DFT results

At the VASP (PBE+U) level, the NiO/MgO/NiO/Ag(100) heterostructure (ε = +0.7%) shows an electronic work function φ of 3.57 eV, an E_ordering of 66.0 meV and an interfacial separation energy of 0.487 J/m2.

According to VASP (PBE+U), a 2% compressively strained Pd(100)/MgO/MgO/NiO heterostructure has an electronic work function φ of 4.03 eV, an E_ordering of 545 meV, a stress–thickness product σf·tf of -29.6 N/m and an interfacial separation energy of 0.703 J/m2.